DFT results

tetragonal Cu₄NiAl₅ (space group P4/mmm, No. 123); vdW-DF-C09; volume of the unit cell: 128.3 Å³; number of formula units Z: 1
orthorhombic Na₂CaI₄ (space group Cmmm, No. 65); r²SCAN+rVV10; volume of the conventional unit cell (14 atoms): 514.1 Å³
hexagonal Au₂Cu (space group P6₃/mmc, No. 194); PET-OMAD-S (machine-learned potential); unit cell volume (6 atoms): 91.68 Å³
orthorhombic lanthanum aluminate (space group Imma, No. 74); MACE-MPA-0 (machine-learned potential); cell volume (Z = 4): 223.5 Å³
monoclinic Na₄Lu₃FeO₈ (space group C2/m, No. 12); r²SCAN+U; volume of the conventional unit cell (32 atoms): 399.0 Å³
Mg3Pt2In2 (space group R-3m); optPBE-vdW; volume of the unit cell (hexagonal axes, Z = 3): 415.3 Å³
triclinic InCdBiBr₅Cl (space group P1, No. 1); HSE06; unit cell volume (9 atoms): 330.4 Å³
Hf4GeC2P (space group P-6m2); r²SCAN; unit cell volume: 124.1 Å³; number of atoms in the cell: 8; volume per atom: 15.51 Å³